Simulation summary

formula & functional & remark & result \\
\hline
perovskite Ti₃AlN(111) covered by α-Al(111) & r2SCAN+rVV10 & - & work of separation 3.37 J/m²; shortest distance across 2.61 Å; contact potential -0.532 eV \\
rhombohedral strontium nitride iodide (10-11) covered by trigonal tin disulfide (0001) & r2SCAN+rVV10 & - & work of separation 0.262 J/m²; shortest distance across 3.19 Å; interface dipole 1.25 eV \\
I4/mmm TiAl3(001) on P63/mcm Zr5Ge3(10-10) & r2SCAN+rVV10 & - & work of separation 3.43 J/m²; shortest distance across 2.72 Å; contact potential -0.09 eV \\
cubic yttrium nitride (100) covered by rhombohedral gallium fluoride (10-14) & r2SCAN+rVV10 & - & work of separation 1.01 J/m²; shortest distance across 1.85 Å; interface dipole 3.10 eV \\
scheelite-type CaZnF₄(112) covered by monoclinic tantalum pentoxide (111) & r2SCAN+rVV10 & - & work of separation 1.20 J/m²; shortest distance across 2.01 Å; interface dipole 0.56 eV \\
hexagonal gallium nitride (11-20) covered by hexagonal vanadium aluminum carbide (0001) & r2SCAN+rVV10 & this method failed a lab check: work of separation & work of separation 3.36 J/m² \\
cubic silicon(100) covered by β-K₂SO₄(001), fit 2 & r2SCAN+rVV10 & - & work of separation 0.566 J/m²; shortest distance across 1.82 Å; interface dipole -3.00 eV \\
tetragonal germanium dioxide (100) covered by rhombohedral RbLuSe₂(10-14) & r2SCAN+rVV10 & - & work of separation 0.71 J/m²; shortest distance across 2.27 Å; interface dipole -1.54 eV \\
β′-TaRu(101) covered by tetragonal tin(100), fit 3 & r2SCAN+rVV10 & - & work of separation 2.72 J/m²; shortest distance across 2.79 Å; contact potential -0.696 eV \\
cubic germanium(110) covered by rhombohedral KPrS₂(10-14) & r2SCAN+rVV10 & - & work of separation 0.601 J/m²; shortest distance across 2.44 Å; interface dipole -1.73 eV \\
triclinic HZO(101) [baddeleyite (-101)] covered by orthorhombic chrome carbide (001) & r2SCAN+rVV10 & this method failed a lab check: work of separation & work of separation 2.04 J/m² \\
TiN(001) on Mg2SiO4(100) (olivine structure) & r2SCAN+rVV10 & this method failed a lab check: a work of adhesion's change between two substrates & work of separation 1.32 J/m²; work of adhesion (at most twice the metal's surface energy) 1.32 J/m²; contact angle 105 degrees \\
hexagonal potassium bismuthide (10-10) covered by orthorhombic Pd₃S(110) & r2SCAN+rVV10 & this method failed a lab check: work of separation & work of separation 1.14 J/m² \\
R-3m PdCoO2(01-15) on P63/mmc Ti2AlC(0001) & r2SCAN+rVV10 & - & work of separation 5.14 J/m²; shortest distance across 1.91 Å; contact potential 0.87 eV \\
Imma SiB3(010) on P4/nmm NdOCl(001) & r2SCAN+rVV10 & - & work of separation 0.363 J/m²; shortest distance across 2.35 Å; interface dipole 0.314 eV \\
cubic carbon(100) covered by cubic niobium nitride (100) & r2SCAN+rVV10 & this method failed a lab check: work of separation & work of separation 2.95 J/m² \\
rock-salt magnesium oxide (100) covered by α-Pt₂Si(100) & r2SCAN+rVV10 & this method failed a lab check: work of separation & work of separation 0.854 J/m² \\
Fm-3m NbN(100) on Pm-3m TiRu(110), fit 3 & r2SCAN+rVV10 & - & work of separation 3.27 J/m²; shortest distance across 2.13 Å; contact potential -1.69 eV \\
Cmcm CrB(010) on C2/c Ta2O5(100) & r2SCAN+rVV10 & this method failed a lab check: work of separation & work of separation 2.92 J/m² \\
Pm-3m KMgH3(110) on I-42d CuInSe2(110) & r2SCAN+rVV10 & - & work of separation 0.926 J/m²; shortest distance across 1.60 Å; interface dipole -1.79 eV \\
orthorhombic BaPd(111) covered by cubic lutetium monosulfide (100) & r2SCAN+rVV10 & - & work of separation 1.19 J/m²; shortest distance across 2.52 Å; contact potential -0.317 eV \\
copper(111)/wolframite-structured zinc tungstate (010) stack & r2SCAN+rVV10 & this method failed a lab check: a work of adhesion's change between two substrates & work of separation 0.78 J/m²; work of adhesion (at most twice the metal's surface energy) 0.78 J/m²; contact angle 126 degrees \\
Fm-3m Pt(111) on Fddd TiGe2(111) & r2SCAN+rVV10 & - & work of separation 3.60 J/m²; shortest distance across 2.31 Å; contact potential 1.34 eV \\
I4/mcm Fe2B(101) on Pna21 MgSiN2(100) & r2SCAN+rVV10 & this method failed a lab check: work of separation & work of separation 2.22 J/m² \\
cubic tantalum carbide (100) covered by hexagonal titanium(10-10) & r2SCAN+rVV10 & - & work of separation 3.67 J/m²; shortest distance across 2.09 Å; contact potential 0.302 eV \\
P4mm BaTiO3(100) on R3m MoS2(0001) & r2SCAN+rVV10 & - & work of separation 0.511 J/m²; shortest distance across 2.86 Å \\
P-3m1 Rb2PtC2(10-10) on F-43m CdS(110) & r2SCAN+rVV10 & - & work of separation 0.24 J/m²; shortest distance across 3.21 Å; interface dipole -2.11 eV \\
tetragonal silver indium sulfide (101) covered by hexagonal indium nitride (11-20) & r2SCAN+rVV10 & - & work of separation 1.07 J/m²; shortest distance across 1.73 Å; interface dipole -0.57 eV \\
β-TeO₃(01-12) covered by orthorhombic germanium monosulfide (001) & r2SCAN+rVV10 & - & work of separation 1.73 J/m²; shortest distance across 1.78 Å; interface dipole -4.22 eV \\
trigonal MgAl₂C₂(0001) covered by trigonal zirconium diselenide (0001) & r2SCAN+rVV10 & - & work of separation 0.493 J/m²; shortest distance across 2.90 Å; interface dipole 1.28 eV \\
hexagonal InGaO₃(11-20) covered by cubic lithium iodide (100) & r2SCAN+rVV10 & - & work of separation 1.12 J/m²; shortest distance across 1.90 Å; interface dipole 0.257 eV \\
Pmmn Ag3Sn(001) on Imma BaAg2(011) & r2SCAN+rVV10 & - & work of separation 1.30 J/m²; shortest distance across 2.80 Å; contact potential 2.16 eV \\